ZrRhAu<sub>2</sub> (I-4m2) / DFT (r2SCAN) / free-carrier plasma energy without interband screening 4.37 eV / minimum unscreened ħω_p over polarizations 4.10 eV / lowest volume plasmon energy E<sub>p</sub> 11.34 eV / threshold photon energy ħω_ib for interband absorption 0.73 eV / total solar absorptance of an opaque surface 47 % / daylight transmittance of a 10 nm film 14 %
Sc<sub>6</sub>Rh<sub>2</sub>Ag (Immm) / DFT (r2SCAN) / free-carrier plasma energy without interband screening 1.61 eV / minimum unscreened ħω_p over polarizations 1.37 eV / lowest volume plasmon energy E<sub>p</sub> 11.84 eV / −ε′/ε″ (633 nm) 0.19 / total solar absorptance of an opaque surface 43 % / daylight transmittance of a 10 nm film 28 %
Na5Mg2Tl4 (P2/m) / DFT (r2SCAN) / free-carrier plasma energy without interband screening 4.62 eV / minimum unscreened ħω_p over polarizations 3.00 eV / lowest volume plasmon energy E<sub>p</sub> 9.23 eV / −ε′/ε″ (633 nm) 0.98 / total solar absorptance of an opaque surface 27 % / daylight transmittance of a 10 nm film 39 %
Co<sub>4</sub>Ni<sub>4</sub>Rh (I4/mmm) / DFT (r2SCAN) / free-carrier plasma energy without interband screening 6.08 eV / minimum unscreened ħω_p over polarizations 5.99 eV / −ε′/ε″ (633 nm) 0.36 / total solar absorptance of an opaque surface 29 % / daylight transmittance of a 10 nm film 17 % / hyperbolic window width 0.00 eV
PdAsSe (P21/c) / DFT (r2SCAN) / free-carrier plasma energy without interband screening 3.35 eV / minimum unscreened ħω_p over polarizations 2.93 eV / lowest volume plasmon energy E<sub>p</sub> 19.19 eV / total solar absorptance of an opaque surface 47 % / daylight transmittance of a 10 nm film 25 % / hyperbolic window width 0.00 eV
HfAgIn<sub>2</sub> (P4/mmm) / DFT (r2SCAN) / free-carrier plasma energy without interband screening 4.89 eV / minimum unscreened ħω_p over polarizations 4.69 eV / lowest volume plasmon energy E<sub>p</sub> 12.73 eV / total solar absorptance of an opaque surface 42 % / daylight transmittance of a 10 nm film 17 % / hyperbolic window width 0.00 eV
Hf3ZnAl3 (C2/m) / DFT (r2SCAN) / free-carrier plasma energy without interband screening 4.51 eV / minimum unscreened ħω_p over polarizations 2.89 eV / lowest volume plasmon energy E<sub>p</sub> 16.63 eV / total solar absorptance of an opaque surface 45 % / daylight transmittance of a 10 nm film 26 % / hyperbolic window width 0.00 eV
TaMoIr<sub>2</sub> (I4/mmm) / DFT (r2SCAN) / free-carrier plasma energy without interband screening 7.32 eV / minimum unscreened ħω_p over polarizations 6.76 eV / lowest volume plasmon energy E<sub>p</sub> 13.71 eV / total solar absorptance of an opaque surface 37 % / daylight transmittance of a 10 nm film 13 % / hyperbolic window width 0.00 eV
Co<sub>2</sub>NiRh (I-4m2) / DFT (r2SCAN) / free-carrier plasma energy without interband screening 6.26 eV / −ε′/ε″ (633 nm) 0.29 / total solar absorptance of an opaque surface 30 % / daylight transmittance of a 10 nm film 15 % / hyperbolic window width 0.00 eV / average interband ε₂ between 800 and 2500 nm 44
Mg<sub>5</sub>In<sub>4</sub>Al (P4/mmm) / DFT (r2SCAN) / free-carrier plasma energy without interband screening 9.14 eV / minimum unscreened ħω_p over polarizations 9.03 eV / lowest volume plasmon energy E<sub>p</sub> 11.66 eV / −ε′/ε″ (633 nm) 0.52 / total solar absorptance of an opaque surface 13 % / daylight transmittance of a 10 nm film 12 %
Hf<sub>2</sub>SnB (R-3m) / DFT (r2SCAN) / free-carrier plasma energy without interband screening 4.37 eV / minimum unscreened ħω_p over polarizations 2.49 eV / lowest volume plasmon energy E<sub>p</sub> 17.20 eV / total solar absorptance of an opaque surface 45 % / daylight transmittance of a 10 nm film 23 % / hyperbolic window width 0.00 eV
Ba<sub>2</sub>Mg<sub>6</sub>Zn (C2/m) / DFT (r2SCAN) / free-carrier plasma energy without interband screening 3.47 eV / minimum unscreened ħω_p over polarizations 3.30 eV / lowest volume plasmon energy E<sub>p</sub> 9.32 eV / −ε′/ε″ (633 nm) 0.86 / total solar absorptance of an opaque surface 29 % / daylight transmittance of a 10 nm film 32 %
La2PtCuGe4 (Amm2) / DFT (r2SCAN) / free-carrier plasma energy without interband screening 3.24 eV / minimum unscreened ħω_p over polarizations 2.57 eV / lowest volume plasmon energy E<sub>p</sub> 14.33 eV / total solar absorptance of an opaque surface 43 % / daylight transmittance of a 10 nm film 26 % / hyperbolic window width 0.00 eV
Pr<sub>5</sub>Ge<sub>3</sub>C (P6<sub>3</sub>/mcm) / DFT (r2SCAN) / free-carrier plasma energy without interband screening 1.61 eV / minimum unscreened ħω_p over polarizations 1.01 eV / lowest volume plasmon energy E<sub>p</sub> 13.34 eV / total solar absorptance of an opaque surface 54 % / daylight transmittance of a 10 nm film 31 % / hyperbolic window width 0.00 eV
Re<sub>2</sub>P (Pnma) / DFT (r2SCAN) / free-carrier plasma energy without interband screening 4.37 eV / minimum unscreened ħω_p over polarizations 3.82 eV / total solar absorptance of an opaque surface 48 % / daylight transmittance of a 10 nm film 16 % / hyperbolic window width 0.00 eV / average interband ε₂ between 800 and 2500 nm 16
Ca<sub>2</sub>SnBi<sub>6</sub> (C2/m) / r²SCAN+rVV10 / free-carrier plasma energy without interband screening 3.90 eV / minimum unscreened ħω_p over polarizations 3.12 eV / lowest volume plasmon energy E<sub>p</sub> 13.11 eV / −ε′/ε″ (633 nm) 0.44 / total solar absorptance of an opaque surface 33 % / daylight transmittance of a 10 nm film 18 %
Zr<sub>3</sub>Cu<sub>3</sub>C (Fd-3m) / DFT (r2SCAN) / free-carrier plasma energy without interband screening 2.30 eV / lowest volume plasmon energy E<sub>p</sub> 15.70 eV / −ε′/ε″ (633 nm) 0.25 / total solar absorptance of an opaque surface 40 % / daylight transmittance of a 10 nm film 27 % / average interband ε₂ between 800 and 2500 nm 45
Hf4Ir3Zn (I4/mmm) / DFT (r2SCAN) / free-carrier plasma energy without interband screening 3.81 eV / minimum unscreened ħω_p over polarizations 3.58 eV / lowest volume plasmon energy E<sub>p</sub> 15.42 eV / −ε′/ε″ (633 nm) 0.12 / total solar absorptance of an opaque surface 46 % / daylight transmittance of a 10 nm film 33 %
YMgPt<sub>2</sub>Al<sub>2</sub> (P-3m1) / DFT (r2SCAN) / free-carrier plasma energy without interband screening 5.84 eV / minimum unscreened ħω_p over polarizations 5.52 eV / −ε′/ε″ (633 nm) 0.55 / total solar absorptance of an opaque surface 35 % / daylight transmittance of a 10 nm film 42 %
V<sub>2</sub>WMn<sub>3</sub> (P4/mmm) / DFT (r2SCAN) / free-carrier plasma energy without interband screening 4.77 eV / minimum unscreened ħω_p over polarizations 4.36 eV / lowest volume plasmon energy E<sub>p</sub> 16.39 eV / total solar absorptance of an opaque surface 43 % / daylight transmittance of a 10 nm film 24 % / hyperbolic window width 0.00 eV
Mo4Mn3 (P6/mmm) / DFT (r2SCAN) / free-carrier plasma energy without interband screening 2.15 eV / minimum unscreened ħω_p over polarizations 1.70 eV / lowest volume plasmon energy E<sub>p</sub> 11.19 eV / −ε′/ε″ (633 nm) 0.07 / total solar absorptance of an opaque surface 35 % / daylight transmittance of a 10 nm film 14 %
Sc<sub>6</sub>Sn<sub>2</sub>As (P-62m) / DFT (r2SCAN) / free-carrier plasma energy without interband screening 2.14 eV / minimum unscreened ħω_p over polarizations 1.67 eV / lowest volume plasmon energy E<sub>p</sub> 15.01 eV / total solar absorptance of an opaque surface 52 % / daylight transmittance of a 10 nm film 32 % / hyperbolic window width 0.00 eV
Ta<sub>5</sub>Nb<sub>6</sub>Sb (Immm) / DFT (r2SCAN) / free-carrier plasma energy without interband screening 4.25 eV / minimum unscreened ħω_p over polarizations 3.48 eV / lowest volume plasmon energy E<sub>p</sub> 21.03 eV / −ε′/ε″ (633 nm) 0.31 / total solar absorptance of an opaque surface 36 % / daylight transmittance of a 10 nm film 26 %
ScPt<sub>5</sub>Ge (P4/mmm) / DFT (r2SCAN) / free-carrier plasma energy without interband screening 4.42 eV / minimum unscreened ħω_p over polarizations 3.82 eV / lowest volume plasmon energy E<sub>p</sub> 22.58 eV / total solar absorptance of an opaque surface 43 % / daylight transmittance of a 10 nm film 11 % / hyperbolic window width 0.00 eV